DFT results

| Formula | Space group | Method | Remark | Result |
|---|---|---|---|---|
| Mn2Co3Ga | Cmmm | PET-OMat-S (machine-learned potential) | - | volume 12 Å³/atom |
| Cu3Al(100) [Pmmn] on B(11-20) [R-3m], lattice match 3 | - | r2SCAN+rVV10 | this method failed a lab check: work of separation | work of separation 2.45 J/m² |
| ScCo4Sn6 | I-42m | DFT-r2SCAN | - | quadrupole coupling size (Co) 17.9 MHz; highest NQR line (Co) 3.83 MHz |
| Ti2CrIr2AuAl2 | P-4m2 | r2SCAN + SOC | - | orbital moments (spins along a, Au) 0.010 μB |